{"compound": "AlLa12Si5", "space_group": "No. 71", "method": "r2SCAN meta-GGA", "DOS(EF) [per eV per atom]": 0.78}
{"compound": "AgPd2Y3", "space_group": "No. 65", "method": "r2SCAN meta-GGA", "L* (CIELAB colour)": 75, "colour parameter a*": 1, "b*": 20, "colour coordinate C* (CIELAB)": 20}
{"compound": "MnCd2Rb3Br9", "space_group": "No. 164", "method": "r²SCAN+U+rVV10 shifted to the HSE06 gap", "long-wavelength index of refraction": 1.89, "high-frequency dielectric constant": 3.56, "n(589 nm)": 1.95, "double refraction at long wavelengths": 0.001, "optical birefringence at 589 nm": 0.002, "photon energy at which the direct absorption coefficient reaches 1 μm⁻¹ [eV]": 3.07}
{"compound": "UInCsTe3", "space_group": "No. 11", "method": "r²SCAN+rVV10", "unsigned quadrupole coupling constant (QCC) of In [MHz]": 84.9, "max. NQR freq. (In) [MHz]": 12.9}